DFT results

| Crystal | Space group | Functional | Result |
|---|---|---|---|
| BaHfIr | P4/nmm | r2SCAN | nearest neighbours (Hf–Ir) 2.65 Å; nearest neighbours (Ba–Ir) 3.57 Å |
| HfNb₂Pd | P4mm | r2SCAN | nearest neighbours (Nb–Nb) 2.78 Å; nearest neighbours (Hf–Pd) 2.85 Å |
| Rb2Ca(SeO3)2 | R-3m | r2SCAN+rVV10 | nearest neighbours (Se–O) 1.70 Å; nearest neighbours (Ca–O) 2.33 Å; nearest neighbours (Rb–O) 3.01 Å |
| TiAu4 | Immm | r2SCAN | nearest neighbours (Au–Au) 2.77 Å; nearest neighbours (Ti–Au) 2.83 Å |
| TiCoIrIn | F-43m | r2SCAN | nearest neighbours (Co–In) 2.70 Å; nearest neighbours (Ti–Co) 2.70 Å; nearest neighbours (Ti–Ir) 2.70 Å |
| C₈H₁₈MnN₁₆O₆ | P1̄ | r2SCAN+rVV10 | nearest neighbours (O–H) 0.98 Å; nearest neighbours (C–H) 1.08 Å; nearest neighbours (N–H) 1.08 Å; nearest neighbours (N–N) 1.29 Å; nearest neighbours (C–N) 1.33 Å; nearest neighbours (Mn–O) 2.18 Å |
| La₃Zn₃Al | C2/m | r2SCAN | nearest neighbours (Zn–Zn) 2.50 Å; nearest neighbours (Zn–Al) 2.58 Å; nearest neighbours (La–Zn) 3.13 Å; nearest neighbours (La–Al) 3.17 Å |
| Gd2YMg3Pd2Au | Amm2 | r2SCAN | nearest neighbours (Mg–Au) 2.76 Å; nearest neighbours (Mg–Pd) 2.87 Å; nearest neighbours (Gd–Pd) 3.04 Å; nearest neighbours (Y–Pd) 3.05 Å |
| AgIn₅S₈ | P4̄2m | r2SCAN+rVV10 | nearest neighbours (In–S) 2.43 Å; nearest neighbours (Ag–S) 2.54 Å |
| HfZr₂Si₂ | P4/mbm | r2SCAN | nearest neighbours (Si–Si) 2.46 Å; nearest neighbours (Zr–Si) 2.75 Å; nearest neighbours (Hf–Si) 2.80 Å |
| Tl₂U₃OsO₁₂ | Cm | r2SCAN | nearest neighbours (Os–O) 1.91 Å; nearest neighbours (U–O) 2.07 Å; nearest neighbours (Tl–O) 2.71 Å |
| NiIr | Pmma | r2SCAN | nearest neighbours (Ni–Ir) 2.55 Å |
| Y₃Mg₂Sn | P3̄m1 | r2SCAN | nearest neighbours (Y–Mg) 3.17 Å; nearest neighbours (Y–Sn) 3.24 Å |
| Tb2ZrSe5 | Pnma | r2SCAN | nearest neighbours (Zr–Se) 2.64 Å; nearest neighbours (Tb–Se) 2.94 Å |
| TiNb₁₄Sn | P4/mmm | r2SCAN | nearest neighbours (Nb–Nb) 2.80 Å; nearest neighbours (Ti–Nb) 2.86 Å; nearest neighbours (Nb–Sn) 2.94 Å |
| FrRb(O₂)₂ | C2/m | r2SCAN | nearest neighbours (O–O) 1.33 Å; nearest neighbours (Rb–O) 2.88 Å; nearest neighbours (Fr–O) 3.05 Å |